Simulation summary

Task: estimate the DFT (PBEsol) result for Cd2HgSeTe2 (space group I-4m2).
Answer: lowest Γ-point phonon frequency excluding acoustic modes (imaginary reported as negative) 23.30 1/cm